DFT results

With r2SCAN+rVV10 with HSE06 band edges, we obtain for the PdS₂/WSSe vdW heterojunction (remark: this method failed a lab check: barrier for holes) a VBO (WSSe relative to PdS₂) of 0.958 eV.
Calculations on the Mo₀.₂₅W₀.₇₅S₂/WS₂ vdW heterojunction with r2SCAN+rVV10 with HSE06 band edges (remark: this method failed a lab check: barrier for holes) yield a VBO (WS₂ relative to Mo₀.₂₅W₀.₇₅S₂) of 0.104 eV.
With r2SCAN+rVV10 with HSE06 band edges, we obtain for the MoS₂/In2Se3-tet vdW heterojunction (remark: this method failed a lab check: barrier for holes) a VBO (In₂Se₃-tet relative to MoS₂) of 0.747 eV.
Calculations on SnSb2Te4 on PtTe2 with r2SCAN+rVV10 with HSE06 band edges (remark: this method failed a lab check: barrier for holes) yield a VBO (PtTe₂ relative to SnSb₂Te₄) of 0.404 eV.
Calculations on the BiOI/GaTe vdW heterojunction with r2SCAN+rVV10 with HSE06 band edges (remark: this method failed a lab check: barrier for holes) yield a VBO (GaTe relative to BiOI) of 1.20 eV.
Calculations on the PtSTe/MoSTe vdW heterojunction with r2SCAN+rVV10 with HSE06 band edges (remark: this method failed a lab check: barrier for holes) yield a VBO (MoSTe relative to PtSTe) of 0.118 eV.